DFT results

According to r2SCAN+rVV10, Ba2 In1 Se5 Sm1 [Cmc21] has a ΔHf of -1.94 eV atom⁻¹.

According to r2SCAN+rVV10, C14H10F6N6 [C2/c] has a ΔHf of -0.38 eV atom⁻¹.

According to PET-MAD-S 1.6 (machine-learned potential), In4N2PAs [Amm2] has a ΔHf of -0.08 eV atom⁻¹.

At the r²SCAN level, Ag6SiF12 [P-1] shows a ΔHf of -1.83 eV atom⁻¹.

At the r²SCAN level, Sc3Ti3C5 [Cm] shows a ΔHf of -0.78 eV atom⁻¹.

At the r²SCAN level, Ag1 Ba6 Ga2 [Immm] shows a ΔHf of -0.23 eV atom⁻¹.

According to r²SCAN, Zr2Zn3In3 [Pmmm] has a ΔHf of -0.37 eV atom⁻¹.

At the r2SCAN+D3(BJ) level, S5 Sn1 Te1 V2 [P3m1] shows a ΔHf of -0.64 eV atom⁻¹.

According to LDA, In1 O1 P1 Zn1 [Pmc21] (remark: doubtful: it includes the strain energy of another functional's geometry) has a ΔHf of -0.81 eV atom⁻¹.

At the r2SCAN+U level, Cs2 F12 Np1 V3 [R-3m] shows a ΔHf of -3.33 eV atom⁻¹.

According to r²SCAN, YZr2VO8 [P2/c] has a ΔHf of -3.47 eV atom⁻¹.

According to r2SCAN+U, Ce1 Hf1 O6 V2 [P1] has a ΔHf of -3.15 eV atom⁻¹.